According to PET-OMat-S (machine-learned potential), Cu3Al2GaTe6 in P31m has a unit-cell volume of 339.5 Å³, a number of atoms in the cell of 12 and a volume per atom of 28.29 Å³.
At the r²SCAN+D3(BJ) level, Ag3Br2Cl6Cu in Cm shows a unit-cell volume of 578.3 Å³ and a number of atoms in the cell of 24.
At the r²SCAN level, Hg6SSeTe4 in C222 shows a cell volume V of 789.4 Å³ and a number of formula units Z of 2.
According to r²SCAN, S3Sc2 in Fddd has a unit cell volume (Z = 16) of 1708 Å³.
At the r²SCAN+rVV10 level, Bi2NaSr in P4/mmm shows a unit-cell volume (4 atoms) of 123.4 Å³.
At the r²SCAN level, CaMgO2 in Pmn21 shows a unit cell volume (80 atoms) of 1017 Å³.
At the LDA level, CSeTi4 in F222 shows a cell volume V of 378.9 Å³ and a number of atoms in the cell of 24.
At the rev-vdW-DF2 level, Sn2S3Se in Cm shows a volume of the unit cell of 286.4 Å³ and a number of formula units Z of 2.
At the HSE12s+SOC level, Al2LaRh3 in P6/mmm shows a conventional cell volume of 102.8 Å³, a number of formula units Z of 1 and a volume per atom of 17.14 Å³.
According to HSE, Lu2NbSe8Ta in C2 has a volume of the conventional unit cell (24 atoms) of 580.3 Å³.
According to GGA-PBEsol, AsIn4Sb3 in Cmmm has a volume of the unit cell of 400.3 Å³, a number of formula units Z of 2 and a volume per atom of 25.02 Å³.
According to r²SCAN+rVV10, NbTe3Br in C2/c has a unit cell volume of 1274 Å³, a number of formula units Z of 8 and a volume per atom of 31.86 Å³.
At the r²SCAN+rVV10 level, BaCS3 in Pnma shows a cell volume of 489.4 Å³ and a number of formula units Z of 4.
At the GGA-PBEsol level, cubic perovskite O3RuSr shows a volume of the conventional unit cell of 59.80 Å³ and a number of formula units Z of 1.
At the r²SCAN level, ScMoFe4 in F-43m (remark: doubtful) shows a volume of the unit cell (Z = 4) of 328.6 Å³.
According to HSE, tetragonal AgGaS2 has a cell volume V (16 atoms) of 348.3 Å³ and a volume per atom of 21.77 Å³.
According to r²SCAN, Cu2Ni5Ta in I4/mmm has a volume of the conventional unit cell of 182.9 Å³ and a number of formula units Z of 2.
According to r²SCAN+U, LiNaO4V2 in Cm has a unit cell volume of 162.1 Å³ and a number of formula units Z of 2.
According to GGA-PBE, GeO2 in P4_32_12 has a conventional cell volume (12 atoms) of 189.3 Å³.
According to GGA-PBEsol, Ag3Ni in Pm-3m has a cell volume of 60.27 Å³ and a number of formula units Z of 1.
At the PET-MAD-S 1.6 (machine-learned potential) level, AsMgPZn2 in P3m1 shows a cell volume V (Z = 1) of 91.05 Å³ and a volume per atom of 18.21 Å³.
At the r²SCAN+U level, Fe2O15P5 in Pc shows a volume of the unit cell (44 atoms) of 543.4 Å³.
According to r²SCAN, Pd3Ni3Ge2Si in P-62m has a cell volume of 117.4 Å³ and a number of formula units Z of 1.
At the r²SCAN+rVV10 level, Hf4STe9Zr in Cm shows a cell volume (30 atoms) of 907.6 Å³.
According to r²SCAN+rVV10, Cl2IrTh2 in C2/m has a volume of the conventional unit cell (10 atoms) of 281.9 Å³.
At the r²SCAN+rVV10 level, Cl6GaScTl2 in R-3 shows a unit cell volume (hexagonal axes) of 835.2 Å³, a number of formula units Z of 3 and a volume per atom of 27.84 Å³.
At the r²SCAN level, Bi3Y in P6_3/mmc shows a unit cell volume of 242.1 Å³ and a number of formula units Z of 2.
According to optB86b-vdW, α-MnMoO4 has a volume of the conventional unit cell of 672.5 Å³ and a number of atoms in the cell of 48.
At the r²SCAN level, HfMg3Sc4 in P4/mmm shows a volume of the unit cell of 187.2 Å³, a number of formula units Z of 1 and a volume per atom of 23.40 Å³.
At the PET-MAD-S 1.6 (machine-learned potential) level, N4SiSn2 in P2_1/m shows a volume of the conventional unit cell of 202.3 Å³ and a number of formula units Z of 2.
At the r²SCAN level, SrNdGaO4 in Pnma shows a unit-cell volume (28 atoms) of 449.7 Å³.
According to r²SCAN, Au2Ba3 in R-3 has a volume of the conventional unit cell (hexagonal axes) of 1715 Å³ and a number of formula units Z of 9.